DFT results

[r2SCAN] Y2Bi2O7 [Fd-3m]: Re(ε) at 633 nm = 6.2, imaginary permittivity ε″ at 633 nm = 0.41